First-principles data

When LaTi2Zn (space group P4/mmm) is calculated with r2SCAN+D3(BJ)-ATM, the unit cell volume is 78.88 Å³ and the number of formula units Z is 1.
When Li6P2Te7Se (space group Pm) is calculated with r2SCAN, the unit cell volume is 466.5 Å³ and the number of formula units Z is 1.
When 2H-CdI2 (space group P-3m1) is calculated with r2SCAN+rVV10, the unit cell volume is 107.7 Å³ and the number of formula units Z is 1.
When Cd3S2Se (space group P3m1) is calculated with PET-OMat-S (machine-learned potential), the unit cell volume (12 atoms) is 328.5 Å³ and the volume per atom is 27.38 Å³.
We ran HISS on NbNiCuAl (space group P-6m2) and found that its unit cell volume is 109.0 Å³, its number of formula units Z is 2 and its volume per atom is 13.63 Å³.
We ran PBEsol on Hf2N2S (space group Immm) and found that its unit cell volume is 161.9 Å³, its number of formula units Z is 2 and its volume per atom is 16.19 Å³.
We ran MACE-MPA-0 (machine-learned potential) on TiMoCo4 (space group F-43m) and found that its unit cell volume is 294.1 Å³ and its number of atoms in the cell is 24.
We ran PET-OMat-S (machine-learned potential) on Cd4Hf3SnO12 (space group P-1) and found that its unit cell volume (Z = 1) is 254.3 Å³.
We ran r2SCAN on Ti5SiSb3 (space group Cmcm) and found that its unit cell volume (Z = 4) is 653.4 Å³.
When Au (space group Fm-3m) is calculated with WC, the unit cell volume is 68.48 Å³ and the number of atoms in the cell is 4.
We ran MACE-MPA-0 (machine-learned potential) on MoRuSe2Te2 (space group P2/m) and found that its unit cell volume is 130.3 Å³ and its number of atoms in the cell is 6.
When Si2CGe (space group R3m) is calculated with GFN1-xTB (tight binding), the unit cell volume (hexagonal axes, 12 atoms) is 199.1 Å³ and the volume per atom is 16.59 Å³.
When Sc5AlN6 (space group C2/m) is calculated with PET-MAD-S 1.6 (machine-learned potential), the unit cell volume is 259.3 Å³ and the number of formula units Z is 2.
When Ni4Be2GaSi (space group P4/mmm) is calculated with r2SCAN, the unit cell volume (Z = 1) is 80.80 Å³.
We ran r2SCAN on Li2Pd3Ag4 (space group C2/m) and found that its unit cell volume (18 atoms) is 281.2 Å³ and its volume per atom is 15.62 Å³.
When Ni3Al2Si3 (space group R3m) is calculated with r2SCAN, the unit cell volume (hexagonal axes, Z = 3) is 310.3 Å³.